We ran r2SCAN+U on SrCo2(HAsO4)(AsO4)(OH)·H2O (P21/c) and found that its largest sphere-integrated spin magnetisation is 2.63 μB, its mean spin splitting ⟨ΔE$_s$⟩ of the filled bands (topmost 1 eV) is 0.004 eV, its average spin splitting within 1 eV above the conduction band minimum is 0.009 eV and its ΔE (lowest non-altermagnetic order minus lowest altermagnetic order) is 0.0 meV per magnetic atom.
When La1 Sc2 Zr1 (No. 160) is calculated with r2SCAN meta-GGA, the saturation magnetization is 0.001 T and the spin polarization at the Fermi level is 4 %.
When a Nb$_3$Sn/H-terminated diamond(100) Schottky junction is calculated with r2SCAN meta-GGA, the interfacial energy is 1.37 J m⁻².
We ran r2SCAN meta-GGA on Ag1 Ru1 Sc2 (No. 225) and found that its L* (CIELAB colour) is 75, its CIE 1976 a* coordinate is 2, its b* (CIELAB color) is 2 and its C*$_{ab}$ is 3.
We ran r2SCAN meta-GGA on B1 Cd1 Li1 O3 (No. 2) and found that its B/G ratio is 2.50, its P-wave velocity V$_P$ is 5.45 km s⁻¹, its transverse acoustic velocity is 2.79 km s⁻¹, its v$_m$ is 3.12 km s⁻¹, its Debye temp. is 418 K and its κ$_L$,min is 1.2 W/m·K.
We ran r2SCAN meta-GGA on O6 Ru1 Sr1 Ta1 (No. 149) and found that its E_above_hull is 51 meV per atom, its cohesive energy per atom is 6.11 eV per atom, its ρ is 6.08 g cm⁻³ and its ΔH$_f$ (incl. SOC) is -2.429 eV per atom.
We ran r2SCAN+rVV10 on rucklidgeite (PbBi$_2$Te$_4$) and found that its min. optical phonon freq. at Γ (imag. as negative) is 28.43 cm^-1.
When Cu1 F8 Hg2 Ni1 (No. 2) is calculated with r2SCAN+U, the mean Cu Bader volume is 10.8 Å^3, the mean Hg Bader volume is 17.3 Å^3, the mean Ni Bader volume is 9.0 Å^3 and the mean F Bader volume is 12.9 Å^3.
We ran HSE06 hybrid DFT on LiNbO2 (P63/mmc) and found that its calculated smallest valence-to-conduction band separation at the same k-point is 2.41 eV and its calculated E$_g$ (with SOC) is 2.34 eV.
We ran r2SCAN meta-GGA on Cu2 O10 Se2 Tl1 (No. 12) and found that its average Bader charge of Tl is 0.90 e, its average Bader charge of Cu is 1.43 e, its average Bader charge of Se is 2.92 e and its average Bader charge of O is -0.96 e.
We ran r2SCAN meta-GGA on Li2 Na1 O12 Ru6 (No. 174) and found that its density of states at the Fermi energy is 0.32 per eV per atom.
We ran r2SCAN+rVV10 on Mn1 Te2 Tl2 (No. 72) and found that its splitting between the top valence band and the next same-spin band is 0.05 eV.
We ran r2SCAN+rVV10 on monolayer MoTe2 on Ga(010) and found that its unrelaxed work of separation W$_{sep}$ is 0.623 J m⁻², its vertical distance between the monolayer and the surface is 2.72 Å, its contact work function is 4.85 eV and its ΔE$_{vac}$ on adding the sheet is -0.686 eV.
When a (10$\bar{1}$1)-oriented surface of Ag4 In1 P10 (No. 160) (AgP$_3$-terminated, with 3 P beneath) is calculated with r2SCAN meta-GGA, the vacuum work function is 5.5 eV.
We ran r2SCAN meta-GGA on a film with its surfaces parallel to the (10$\bar{1}$1) planes of Co1 Pt4 (roughly 7 Å in thickness, a {733} face of the cubic parent, outermost platinum substituted with iridium) (remark: doubtful) and found that its vacuum work function is 5.4 eV.
We ran r2SCAN+U on Cs2Mn(SO4)F3 (P21/c) and found that its mean Cs Bader volume is 36.1 Å^3, its mean Mn Bader volume is 7.7 Å^3, its mean S Bader volume is 3.6 Å^3, its mean O Bader volume is 17.0 Å^3 and its mean F Bader volume is 15.4 Å^3.
When YZn on GaN(000-1) is calculated with r2SCAN meta-GGA, the interfacial energy is 0.30 J m⁻².
We ran HSEsol on SrMnAs (P4/nmm) (at 4.5 GPa) (remark: doubtful: it relaxed to a cell whose proportions differ from the given one's by over 8%) and found that its stiffness matrix element C13 is 35.73 GPa, its stiffness matrix element C33 is 94.94 GPa, its stiffness matrix element C44 is 36.13 GPa, its largest atomic spin magnetic moment is 4.191 μB, its Poisson's ratio (Voigt–Reuss–Hill average) is 0.228 and its isotropic aggregate V$_P$ is 4.686 km s⁻¹.
When Ag7 Cu2 Pd2 (No. 12) is calculated with r2SCAN meta-GGA, the L* (CIELAB colour) is 81, the CIE 1976 a* coordinate is 1, the b* (CIELAB color) is 5 and the C*$_{ab}$ is 5.
When Sn-119 Moessbauer spectrometry of Mn1 Mo1 O6 Sn1 (No. 102) is calculated with r2SCAN meta-GGA, the δ$_{IS}$ (Sn, rel. to CaSnO$_3$ or SnO$_2$) is 0.17 mm/s, the ΔE$_Q$(Sn) is 0.80 mm/s, the V$_{zz}$ at the Sn nucleus is -8.43 ×10²¹ V/m² and the EFG asymmetry (Sn) is 0.95.
We ran r2SCAN with HSE06 band edges on N on O's site in Ba4PtTi2O10 (Cmce) (site 16g at 0.23 0.11 0.96) and found that its emission linewidth at room temperature for electron capture by the 0 charge state is 0.60 eV.
We ran r2SCAN meta-GGA on a (10$\bar{1}$1)-oriented surface of Ba1 Ga2 Pd2 Sc1 (No. 164) (terminated by half a layer of Sc, with Pd beneath) and found that its vacuum work function is 3.0 eV.
We ran RPA@r2SCAN on C1 Mo1 (No. 194) and found that its E − E(WC-type) is 262.3 meV per atom.
When Nb1 Si2 (No. 63) (+1.2% equibiaxial strain in (001)) is calculated with r2SCAN meta-GGA (remark: without LO-TO splitting), the highest Γ-point phonon frequency is 439 cm^-1.